r2SCAN gives GeNb2O7 (P2/c) a conventional cell volume of 250.4 Å³ and a number of formula units Z of 2. PET-OMAD-S (machine-learned potential) gives AgCu3ScMg (R3m) a cell volume (hexagonal axes) of 274.1 Å³ and a number of formula units Z of 3. r2SCAN gives Y4Te3SeS3 (C2) a volume of the conventional unit cell (22 atoms) of 626.4 Å³. rev-vdW-DF2 predicts that spinel MgY2S4 (Fd-3m) has a cell volume (56 atoms) of 1367 Å³. PBEsol predicts that W(PO4)N (Cmc21) has a volume of the conventional unit cell of 403.5 Å³ and a number of atoms in the cell of 28. HSE06 predicts that PtNi2Co3 (P4/mmm) (remark: doubtful: it relaxed to a cell whose proportions differ from the given one's by over 8%) has a cell volume of 76.00 Å³ and a number of atoms in the cell of 6. PBEsol gives Mo8V3 (C2/m) a cell volume of 321.9 Å³ and a number of atoms in the cell of 22. rigid-ion Morse (force field) gives SnSrO3 (Cmcm) a volume of the conventional unit cell (20 atoms) of 266.8 Å³. WC gives beta-PdH a unit cell volume (Z = 4) of 67.98 Å³. PET-OMat-S (machine-learned potential) gives cinnabar-type HgSe (P3221) a unit cell volume (6 atoms) of 175.9 Å³. PBEsol gives D022 Al3V a unit cell volume of 115.4 Å³ and a number of atoms in the cell of 8. rigid-ion Morse (force field) predicts that ZnO (P42/mmc) has a conventional cell volume of 46.46 Å³ and a number of formula units Z of 2.